First-principles data

Calculations on GaLa4SeTe2 (space group P2/m, monoclinic) with r2SCAN+rVV10 yield a gallium 4p occupation number per atom of 2.3, a band center ε_4p − E_F of occupied Ga states of -0.80 eV, a tellurium 5s occupation number per atom of 1.6, a band center ε_5s − E_F of occupied Te states of -11.89 eV, a tellurium 5p occupation number per atom of 4.4 and a band center ε_5p − E_F of occupied Te states of -3.59 eV.
Calculations on Mo6Ta (space group R-3, rhombohedral) with r2SCAN meta-GGA yield a tantalum 5d occupation number per atom of 3.9, a band center ε_5d − E_F of occupied Ta states of -2.51 eV, a molybdenum 4d occupation number per atom of 5.2 and a band center ε_4d − E_F of occupied Mo states of -2.78 eV.